Crystal; Symmetry; Theory; Heat of formation [eV per atom]
Tl4Ta2S11; No. 2; BEEF-vdW; -0.61